| Crystal | Space group | Method | Bulk modulus [GPa] |
|---|---|---|---|
| KSr3Ta4O12 | P4/mmm, No. 123 | r²SCAN | 204 |